First-principles data

formula  space group  theory  result
stannite Cu2HgSnSe4  I-42m  r2SCAN+SOC  volume of the unit cell 393.7 Å³; number of atoms in the cell 16; volume per atom 24.61 Å³
monoclinic BaNi2HfO6  C2  r2SCAN+U  volume of the conventional unit cell 289.8 Å³; number of atoms in the cell 20
orthorhombic GeHf2O6  C222  MACE-MPA-0 (machine-learned potential)  unit cell volume (Z = 2) 399.5 Å³
orthorhombic Lu4AsTe3  Cmmm  PBEsol  volume of the conventional unit cell (16 atoms) 408.1 Å³
hexagonal Li3Zn2Sn4  P6_3/mmc  r2SCAN  conventional cell volume (18 atoms) 389.7 Å³
rhombohedral ordered CdS0.6Se0.4  R-3m  PBEsol  unit-cell volume (hexagonal axes, 30 atoms) 623.2 Å³; volume per atom 20.77 Å³
orthorhombic CuIrO4  Cmmm  r2SCAN  unit cell volume 122.8 Å³; number of formula units Z 2
cubic Rb2LiGaF6  Fm-3m  PBEsol  cell volume (40 atoms) 542.4 Å³
hexagonal Zr2SiC  P6_3/mmc  PBEsol  conventional cell volume 126.5 Å³; number of atoms in the cell 8
Cr9Si2O15(CH3)2(BO3)  P-3  r2SCAN+U+rVV10  unit cell volume (Z = 2) 785.1 Å³
tetragonal SrPd2O4  I4_1/a  r2SCAN  conventional cell volume (Z = 4) 371.0 Å³
orthorhombic Zn2AuGaSe4  Amm2  PBEsol  unit cell volume 380.3 Å³; number of atoms in the cell 16